DFT results

When the (O<sub>i</sub> + H<sub>i</sub>) complex in alpha-aluminum oxide (R-3c, No. 167) is calculated with HSE06, the metastable transition level ε(+1/0) measured from the VBM is 3.69 eV, the metastable transition level ε(+1/0) measured down from the CBM is 4.41 eV, the metastable transition level ε(0/-1) measured from the VBM is 3.37 eV, the metastable transition level ε(0/-1) measured down from the CBM is 4.74 eV, the metastable transition level ε(-1/-2) measured from the VBM is 7.89 eV and the metastable transition level ε(-1/-2) measured down from the CBM is 0.22 eV.
We ran r2SCAN on the (Sc<sub>Zr</sub> + Ca<sub>Zr</sub>) complex in monoclinic zirconium dioxide (P2<sub>1</sub>/c, No. 14) and found that its metastable transition level ε(-2/-3) measured from the VBM is 0.65 eV.
We ran r2SCAN on the (C<sub>O</sub> + C<sub>O</sub>) complex in alpha-quartz silica (remark: the host may rearrange around C_O–C_O(+2)) and found that its metastable transition level ε(+2/+1) measured from the VBM is 1.28 eV.
We ran r2SCAN on Sr on Hf's site in HfZrO4 (Pc) (an ordered alloy) and found that its metastable transition level ε(0/-1) measured from the VBM is 0.36 eV and its metastable transition level ε(-1/-2) measured from the VBM is 0.37 eV.
When B on Si's site next to B on Si's site in HfSiO4 (I41/amd) is calculated with HSE06, the metastable transition level ε(-1/-2) measured from the VBM is 1.39 eV and the metastable transition level ε(-1/-2) measured down from the CBM is 5.85 eV.
We ran HSE06 on the (Te<sub>As</sub> + Si<sub>Ga</sub>) complex in cubic gallium arsenide and found that its metastable transition level ε(+1/0) measured from the VBM is 0.87 eV and its metastable transition level ε(+1/0) measured down from the CBM is 0.48 eV.
We ran r2SCAN on the (Ca<sub>Al</sub> + C<sub>N</sub>) complex in wurtzite aluminum nitride and found that its metastable transition level ε(+3/+2) measured from the VBM is 0.57 eV, its metastable transition level ε(+2/+1) measured from the VBM is 0.08 eV and its metastable transition level ε(+1/0) measured from the VBM is 0.11 eV.
When the (Ta<sub>Hf</sub> + Mg<sub>Hf</sub>) complex in baddeleyite-type hafnia is calculated with r2SCAN (remark: the host may rearrange around Mg_Hf–Ta_Hf(+1)), the metastable transition level ε(+1/0) measured from the VBM is 0.40 eV.